Calculated properties

GaAl5P6 in Pm was studied in PBEsol, where its cell volume V equals 245.0 Å³ and its number of atoms in the cell equals 12.
Within PBEsol, zinc-blende GaAs in F-43m is found to have a cell volume V (Z = 4) of 181.7 Å³.
Within rev-vdW-DF2, Mo3N2 in C2/m is found to have a cell volume V of 223.4 Å³ and a number of atoms in the cell of 20.
Within PET-OMat-S (machine-learned potential), Hf2N2Se in P63/mmc is found to have a cell volume V (Z = 2) of 150.5 Å³.
Ag2GeO3 in Pmmn was studied in r2SCAN, where its cell volume V (12 atoms) equals 164.7 Å³.
Within LDA, CaSnSe2 in P4/mmm is found to have a cell volume V of 100.4 Å³ and a number of atoms in the cell of 4.
B2 NiAl in Pm-3m was studied in PBEsol, where its cell volume V (2 atoms) equals 23.44 Å³ and its volume per atom equals 11.72 Å³.
Within PBE, YCoO3 in Pnma is found to have a cell volume V (Z = 4) of 209.5 Å³ and a volume per atom of 10.48 Å³.